Calculated properties

amorphous 78.1HfO2-17.7SiO2-4.2La2O3 (mol%) / r²SCAN+rVV10 (remark: a learned potential made the glass) / mass density: 8.082 g/cc / modulus of elasticity: 132.211 GPa / average number of nearest neighbors per cation: 6.165 / mean bond length: 2.095 Å / formation energy: -3.605 eV per atom
Pb3Ga2Cl8 (C2/m) / r²SCAN+rVV10 / energy above the ground-state hull: 147 meV atom⁻¹ / cohesive energy per atom: 3.15 eV per atom / ρ: 4.23 g/cc / SOC-corrected formation energy: -1.085 eV per atom
Ba4Sn3O10 (I4/mmm), barium on the tin site, 2a site at (0, 0, 0) / r²SCAN with HSE06 band edges / E(2-/1-) - E_VBM: 1.49 eV / E_CBM - E(2-/1-): 1.64 eV
La3AgSiSe7 (P63), silicon vacancy / r²SCAN with HSE06 band edges / E(4-/2-) - E_VBM: 1.66 eV / E_CBM - E(4-/2-): 0.70 eV